manganese rhodium selenide Mn2RhSe4 in C2/m / r2SCAN / total spin moment 0.00 μB/formula unit
Mo2ThSiC in Cmcm / r2SCAN / total spin moment 0.00 μB/formula unit
scandium rhodium boride ScRh3B in P4/m / r2SCAN (remark: the magnetic order is undecided) / total spin moment 0.8 μB/formula unit
Sr2AsF in P3m1 / r2SCAN / total spin moment 0.00 μB/formula unit
chromium chloride CrCl2 in Pnn2 / optB88-vdW / total spin moment 0.00 μB/formula unit
MnCu5 intermetallic in Amm2 / HISS (remark: not the ground state) / total spin moment 4.56 μB/formula unit
LaOBr in I4/mmm / r2SCAN / total spin moment 0.00 μB/formula unit
strontium manganese chloride SrMn2Cl6 in P-31m / BEEF-vdW (remark: other calculations of this phase find no net moment) / total spin moment 10.00 μB/formula unit
barium tungsten nitride Ba3WN4 in Pbca / r2SCAN / total spin moment 0.00 μB/formula unit
Ni2B2O5 in P-1 / r2SCAN (remark: another spin order may be lower) / total spin moment 2.00 μB/formula unit
Zn2GeS4 in I-42m / HSE06 / total spin moment 0.00 μB/formula unit
magnesium indium vanadium oxide MgInVO4 in P41 / r2SCAN+U / total spin moment 2.00 μB/formula unit
BaPrInTiO6 in Pc / r2SCAN (remark: 4f moments left out) / total spin moment 0.00 μB/formula unit
Co3Pt2PdNi2 in Pmmm / LDA (remark: another spin order may be lower) / total spin moment 8.12 μB/formula unit
barium nickel zinc bromide BaNiZnBr6 in P312 / WC (remark: another spin order may be lower) / total spin moment 2.00 μB/formula unit
N6S5 in C2/c / r2SCAN+rVV10 / total spin moment 0.00 μB/formula unit